Calculated properties

compound, symmetry, theory, magnetic anisotropy energy [meV per magnetic atom]
La2FeGa2Ge4, I4/mmm, r2SCAN+SOC, 0.20